First-principles data

With DFT (r2SCAN), we obtain for SrCu2Si2 (I4/mmm) a λep⟨(ħω)²⟩ in r²SCAN, including any correction for spin–orbit coupling of 206 meV² and a r2SCAN logarithmically averaged phonon energy ħω_log, with the spin-orbit coupling correction if any of 20.3 meV.